Calculated properties

## Gd₉Bi₅O₅ in P4/n
r²SCAN results
magnetic moment: 0.0 μB per atom

## Fr2CuAmCl6 in Fm-3m
r²SCAN+rVV10 results
magnetic moment: 0.6 μB per atom

## KFeO2 in Pbca
vdW-DF3-opt2 results
remark: in its own antiferromagnetic order
magnetic moment: 0.0 μB per atom

## TcF₆ in Pnma
r²SCAN+rVV10 results
magnetic moment: 0.1 μB per atom

## Y6PtSb2 in P-62m
r²SCAN+rVV10 results
magnetic moment: 0.5 μB per atom

## SrAu₁₁Tl in C2/m
r²SCAN results
magnetic moment: 0.0 μB per atom

## Y₇In in Fm-3m
r²SCAN results
magnetic moment: 0.0 μB per atom

## Sr₂AuTe in R-3m
r²SCAN+rVV10 results
magnetic moment: 0.0 μB per atom

## Fe2ZrGa in Pmma
r²SCAN results
magnetic moment: 0.0 μB per atom

## Ni₆IrPt in P4/mmm, cell parameters taken from Rh₆IrPt
LDA results
magnetic moment: 0.7 μB per atom

## BaPdGe₂ in Cmcm
r²SCAN results
magnetic moment: 0.0 μB per atom

## Ti2GaSi in P21/c
r²SCAN results
magnetic moment: 0.0 μB per atom